First-principles data

With GW (G0W0 from r2SCAN), we obtain for ordered Rb0.25K0.5Na0.25I (P2/m, No. 10) a calculated smallest valence-to-conduction band gap at the same k-point of 6.219 eV. With revTPSS, we obtain for Y3TaSe7 (Cmcm, No. 63) a calculated smallest valence-to-conduction band gap at the same k-point of 0.547 eV. With r2SCAN0, we obtain for K3NbSeTe3 (R3m, No. 160) a calculated smallest valence-to-conduction band gap at the same k-point of 2.589 eV. Calculations on ordered Ba0.5Ca0.5ZrO3 (P4/mmm, No. 123) (with the lattice vectors of BaCaTi2O6) with hybrid DFT (HSE06) yield a calculated smallest valence-to-conduction band gap at the same k-point of 5.188 eV. With DFT (LDA), we obtain for ordered Ga0.8Al0.2P0.6As0.4 (R3m, No. 160) (+3% biaxial strain parallel to (10-10)) a calculated smallest valence-to-conduction band gap at the same k-point of 0.662 eV. Calculations on Cd2GeS4 (I-42m, No. 121) with r2SCAN0 yield a calculated smallest valence-to-conduction band gap at the same k-point of 4.128 eV. With DFT (LDA), we obtain for phosphorus trifluoride (P6_3, No. 173) (at 4 GPa) a calculated smallest valence-to-conduction band gap at the same k-point of 5.666 eV. Calculations on ordered Sc0.5In0.25Ga0.25N (C2/m, No. 12) with evGW0@r2SCAN yield a calculated smallest valence-to-conduction band gap at the same k-point of 3.137 eV. Calculations on ordered Cs0.5K0.5HI2 (I422, No. 97) with DFT (LDA) yield a calculated smallest valence-to-conduction band gap at the same k-point of 3.687 eV. Calculations on CaPb4Te5 (I4/m, No. 87) with DFT-PBEsol yield a calculated smallest valence-to-conduction band gap at the same k-point of 1.188 eV. Calculations on ordered Ga2.5Al0.5BN4 (P3m1, No. 156) with hybrid DFT (HSE06) yield a calculated smallest valence-to-conduction band gap at the same k-point of 3.980 eV and a reciprocal of the direction-averaged inverse hole effective mass of 0.656 mₑ. Calculations on Pb3MgSe2Te2 (R3m) (on the lattice of Pb3CdSe2Te2) with RS-DDH yield a calculated smallest valence-to-conduction band gap at the same k-point of 1.012 eV.